Within r2SCAN+rVV10, monoclinic Ac2NpN2Te2 in C2/m is found to have a volume of 26 Å3/atom. Within r2SCAN+rVV10, the W(110)/C-terminated Ti3AlC(001) interface is found to have a work of interfacial separation per unit area of 4.77 J/m2, a work of adhesion (limited to the metal's work of cohesion) of 4.77 J/m2, a wetting angle θ of 77 ° and an interfacial distance of 1.63 Å. orthorhombic SrSn2Te3 in Immm was studied in r2SCAN+rVV10 shifted to the HSE06 gap, where its refractive index in the long-wavelength limit equals 4.28, its ε_inf equals 18.3, its 589 nm refractive index equals 4.46, its long-wavelength birefringence equals 0.941, its birefringence at a wavelength of 589 nm equals 1.921 and its direct absorption edge (α = 1 μm⁻¹) equals 1.07 eV. Within r2SCAN+rVV10, monoclinic Y(OH)2Br in P21/m is found to have a mean Bader effective charge Q_B of Y of 2.27 e, a mean Bader effective charge Q_B of O of -1.35 e, a mean Bader effective charge Q_B of H of 0.58 e and a mean Bader effective charge Q_B of Br of -0.75 e. Holes in Cs3CdBr5 in I4/mcm was studied in HSE06 + SOC (remark: The holes are so heavy that they may hop rather than move in bands, which the calculation assumes), where its Seebeck coefficient at 300 K and a carrier concentration of 1e+18 cm⁻³ equals 731 uV/K, its Seebeck coefficient at 300 K and a carrier concentration of 1e+19 cm⁻³ equals 532 uV/K, its Seebeck coefficient at 300 K and a carrier concentration of 1e+20 cm⁻³ equals 336 uV/K and its Seebeck coefficient at 300 K and a carrier concentration of 1e+21 cm⁻³ equals 139 uV/K. Within PBEsol, tetragonal VAu in P4/nmm (external pressure of 16 GPa) (remark: without LO-TO splitting) is found to have a highest Γ-point phonon frequency of 248 cm^-1. Within RPA@r2SCAN, PdAuAgSn2 in P3m1 (remark: doubtful: it includes the strain energy of another functional's geometry) is found to have an enthalpy of formation of -0.1 eV per atom. Cu3POSe3 in Cm was studied in r²SCAN (remark: signs depend on the cell's orientation), where its piezoelectric coefficient d11 equals -5.5 pC/N, its piezoelectric coefficient d12 equals 2.7 pC/N, its piezoelectric coefficient d13 equals -0.5 pC/N, its piezoelectric coefficient d15 equals 9.9 pC/N, its piezoelectric coefficient d24 equals 7.6 pC/N and its piezoelectric coefficient d26 equals 7.3 pC/N. Tb on the Au site in rhombohedral K$_{3}$Au$_{3}$Sb$_{2}$ in R$\bar{3}$m was studied in r2SCAN+rVV10 with HSE06 band edges, where its number of unpaired spins in the +2 charge state (4f electrons not counted) equals 0.00 and its number of unpaired spins in the +1 charge state (4f electrons not counted) equals 1. Within r²SCAN, rhombohedral Pt2CuAg in R3m is found to have a R(450 nm) of 56 %, a R(550 nm) of 62 %, a R(633 nm) of 65 % and a R(650 nm) of 66 %. barite-type PbSO4 was studied in HSE06, where its calculated electronic band gap equals 5.6 eV. Within r2SCAN+rVV10, trigonal Sb2Se2S in P-3m1 is found to have a volume of 27 Å3/atom. Within r²SCAN, monoclinic Ca3Mg7Ir4 in C2/m is found to have a resistivity–mean free path product along the worst axis of 40.5 ×10⁻¹⁶ Ω m². Within HISS, orthorhombic RbCuO2 in Cmcm is found to have a calculated electronic band gap of 3.8 eV. tetragonal FeGaAl in I4mm was studied in r2SCAN+rVV10, where its volume equals 12 Å3/atom. Cu2Ga2Se3S in C2 was studied in r²SCAN, where its maximum polar-mode LO frequency ω_LO equals 349 cm^-1. Within r²SCAN, monoclinic Sr2ZrIrO6 in C2/m (external pressure of 2 GPa) is found to have a N(E) within ~0.2 eV of E_F of 0.340 states/eV per atom, a spin polarisation in the vicinity of the Fermi level of -90.64 % and a highest spin moment of any atom of 0.522 μ_B. Within r2SCAN+rVV10, rhombohedral Mg3In2S6 in R3 is found to have a C11 of 60.5 GPa, a C12 of 30.2 GPa, a C13 of 25.2 GPa, a C33 of 70.2 GPa, a C44 of 16.8 GPa and a C14 of -0.2 GPa. La4PtGa12 in Im-3m was studied in r²SCAN, where its N(E_F) including spin-orbit coupling equals 0.25 per eV per atom. Within r²SCAN, Ce3RuSn6 in Cmcm is found to have a largest on-site spin moment (sphere-integrated) of 1.02 μ_B. Ba3Ir2Ga3 in Cmcm was studied in r²SCAN, where its N(E_F) including spin-orbit coupling equals 0.59 per eV per atom. PbDyCuSe3 in Pnma was studied in r²SCAN, where its phonon free energy at 50 K equals 19 meV/atom, its phonon free energy at 100 K equals 11 meV/atom, its phonon free energy at 200 K equals -18 meV/atom, its phonon free energy at 298 K equals -59 meV/atom, its phonon free energy at 600 K equals -228 meV/atom and its phonon free energy at 1000 K equals -513 meV/atom. Within r²SCAN, an oxygen–zirconium divacancy (Vac(O)–Vac(Zr)) in monoclinic ZrO2 in P21/c is found to have a lowest energy found relative to the nearest-neighbour configuration for defects 5.02 Å apart in charge state -2 of 1.75 eV. Within r2SCAN+rVV10, P4/nmm ThOS(001) on I-42d CuInSe2(110) is found to have an interface separation energy of 0.656 J/m2, a minimum distance across the interface d_min of 2.27 Å and an interface dipole (ID) of -0.0911 eV. monoclinic Na2Mg3H8 in C2/m was studied in r²SCAN, where its electron DOS mass m_de equals 0.82 m0, its effective conduction band density of states (300 K) equals 1.9e+19 cm⁻³, its energy difference between the first and second conduction bands equals 0.28 eV, its effective mass of holes equals 1.7 m0, its hole density-of-states effective mass equals 2.4 m0 and its VB effective density of states at 300 K equals 9.1e+19 cm⁻³. Within r²SCAN, rhombohedral YCo2NiGa4 in R-3m is found to have a number of electrons in occupied 4s states per Ga atom of 1.1, a Ga 4s-band center vs. E_F (occupied states) of -7.15 eV, a number of electrons in occupied 4p states per Ga atom of 2.4 and a Ga 4p-band center vs. E_F (occupied states) of -3.78 eV. Within r²SCAN, Gd3NbO7 in Pc is found to have a number of electrons in occupied 2p states per O atom of 4.9 and an occupied O 2p band centre relative to the VBM of -2.22 eV. Within r2SCAN shifted to the HSE06 gap, tetragonal CuHg2GaS4 in I-4 is found to have a calculated absorption onset energy minus bandgap of 0.01 eV, a direct absorption edge (α = 10 μm⁻¹) of 2.31 eV, an α_direct at λ = 589 nm of 8.9 per μm and a maximum theoretical PV efficiency for a 0.5-micrometer-thick absorber (direct absorption only) of 30.8 %. orthorhombic Ba2MgAsP in Cmc21 was studied in HSE06, where its calculated direct gap E_g^dir equals 1.60 eV and its calculated energy gap including spin-orbit interaction equals 1.39 eV. Within r²SCAN, monoclinic La5Ni2Pd5 in C2/m is found to have a mean Bader effective charge Q_B of La of 1.42 e, a mean Bader effective charge Q_B of Ni of -0.63 e and a mean Bader effective charge Q_B of Pd of -1.17 e. Within r2SCAN + SOC, electrons as charge carriers in triclinic ZrTiO4 in P1 (remark: The electrons are so heavy that they may hop rather than move in bands, which the calculation assumes) is found to have a Seebeck coefficient at 300 K and a carrier concentration of 1e+18 cm⁻³ of -727 uV/K, a Seebeck coefficient at 300 K and a carrier concentration of 1e+19 cm⁻³ of -528 uV/K, a Seebeck coefficient at 300 K and a carrier concentration of 1e+20 cm⁻³ of -330 uV/K and a Seebeck coefficient at 300 K and a carrier concentration of 1e+21 cm⁻³ of -127 uV/K. Within r2SCAN+rVV10, cubic SrS(100)/tetragonal AlInP2(100) [zincblende (110)] is found to have an interface separation energy of 0.46 J/m2, a minimum distance across the interface d_min of 2.32 Å and an interface dipole (ID) of -1.72 eV.